DFT results

Compound; Space group; Case; Method; Remark; Calculated band gap [eV]
Sr4AsP11; P1; -; PBEsol+D3(BJ); doubtful: it relaxed to a cell whose proportions differ from the given one's by over 8%; 0.92
gold silver chloride (AuAgCl₆); P312, trigonal; +2.25% biaxial strain in the (0001) plane, other dimensions held; hybrid DFT (HSE06); -; 1.33
C6H6N4O2; P-1; -; HSE06+D3; -; 3.95
PbSiP₂; I4̄2d, tetragonal; -; HSE06+D3; -; 0.40
molybdenum palladium nickel germanide (MoPdNi₂Ge₂); P4mm, tetragonal; -0.5% uniaxial strain along [001]; DFT (PBEsol); -; 0.00
CoPuO₄(OH)₂; P1̄, triclinic; -; r²SCAN+U; -; 1.26
Rb₂Li₂CaZnSe₄; C222, orthorhombic; -; evGW0@PBEsol; -; 3.73
strontium indium tin oxide (SrIn₂SnO₆); R3, rhombohedral; -; hybrid DFT (HSE06); -; 3.02
copper palladium selenide (CuPdSe₂); C2/m, monoclinic; -; hybrid DFT (HSE06); -; 0.00
Zr2Ta3NbN2; P4mm; +1.6% biaxial strain in the (001) plane; sX-LDA; -; 0.00
PoCl; C2/m, monoclinic; -; DD-PBE0+SOC; -; 0.85
thallium copper titanium fluoride (TlCuTiF₆); P3̄1c, trigonal; -; DFT (r2SCAN); -; 0.63
brannerite-type magnesium metavanadate; -; -; GW (G0W0@r²SCAN); -; 4.53
CaRu2GeAs; I4mm; +0.5% biaxial strain in the (100) plane; DFT (LDA); -; 0.00
Ca-Mg compound Ca₆Mg₇; R3̄m, rhombohedral; -; DFT (r2SCAN); -; 0.00
lutetium magnesium tungsten oxide (Lu₂MgWO₆); P1, triclinic; -; hybrid DFT (HSE06); -; 1.84
Ca₃InSb₂N; Immm, orthorhombic; -; hybrid DFT (HSE06); -; 0.00
beryllium silver titanium selenide (BeAg₂TiSe₄); I4̄, tetragonal; at 1 GPa; TPSS; -; 1.08
Pb₄Fe₃O₈Br; P4/mmm, tetragonal; -; hybrid DFT (HSE06); -; 2.72
calcium rhodium gallium silicide (CaRh₄Ga₂Si); R3̄m, rhombohedral; -; DFT (r2SCAN); -; 0.00
Sr2PbSnO6; P21/c; -; hybrid DFT (HSE06); -; 2.30
silver scandium sulfide (AgScS₂); C2/m, monoclinic; -; hybrid DFT (HSE06); -; 2.02
CuSiAsS; R3m, rhombohedral; -; r²SCAN+rVV10; -; 0.37
yttrium silver sulfide (YAgS₂); P3̄m1, trigonal; -; G0W0 with spin-orbit coupling; -; 2.52